Simulation summary

When K3Li4Fe2S6 in C2/m, No. 12 is calculated with r²SCAN, the cell volume V is 625.5 Å³ and the number of formula units Z is 2.

When RbGeI3 in Pna21, No. 33 is calculated with r2SCAN+rVV10, the cell volume V is 813.0 Å³ and the number of atoms in the cell is 20.

When CsLaSe2 in P-3m1 is calculated with r²SCAN, the cell volume V is 147.2 Å³ and the number of atoms in the cell is 4.

We ran PET-OMat-S (machine-learned potential) on CsNa2Bi in Fm-3m, No. 225 and found that its cell volume V is 572.7 Å³ and its number of atoms in the cell is 16.

When AlSb in F-43m, No. 216 is calculated with PET-OMAD-S (machine-learned potential), the cell volume V (Z = 4) is 233.2 Å³.

When LiBiO3 in R-3c, No. 167 is calculated with PBEsol, the cell volume V (hexagonal axes, Z = 6) is 358.5 Å³.

When Ga4B3P7 in Imm2, No. 44 is calculated with r²SCAN, the cell volume V is 452.7 Å³, the number of atoms in the cell is 28 and the volume per atom is 16.17 Å³.

When NiPt3 in P-3m1 is calculated with r²SCAN, the cell volume V is 346.6 Å³, the number of formula units Z is 6 and the volume per atom is 14.44 Å³.

We ran r²SCAN on LaThTaO6 in P321 and found that its cell volume V (Z = 3) is 400.7 Å³.

We ran PBEsol on PtRu5Al6 in Cmmm, No. 65 and found that its cell volume V is 318.2 Å³, its number of formula units Z is 2 and its volume per atom is 13.26 Å³.

We ran r2SCAN+U on YFe3(BO3)4 in P3121, No. 152 and found that its cell volume V is 595.8 Å³, its number of atoms in the cell is 60 and its volume per atom is 9.930 Å³.

We ran r2SCAN+rVV10 on Ag2CdSnS4 in Pm, No. 6 and found that its cell volume V is 194.8 Å³, its number of atoms in the cell is 8 and its volume per atom is 24.35 Å³.

We ran r2SCAN+rVV10 on Rb3K3SnI8 in R-3m and found that its cell volume V (hexagonal axes) is 2147 Å³ and its number of formula units Z is 3.

When RbAlSiO4 in P63, No. 173 is calculated with MACE-MPA-0 (machine-learned potential), the cell volume V (14 atoms) is 219.9 Å³ and the volume per atom is 15.70 Å³.

When Ag5Cu4 in Fmm2, No. 42 is calculated with EAM (force field), the cell volume V (36 atoms) is 532.9 Å³.

We ran r2SCAN+U on Tm2Mn2O7 in Fd-3m, No. 227 and found that its cell volume V (88 atoms) is 945.1 Å³.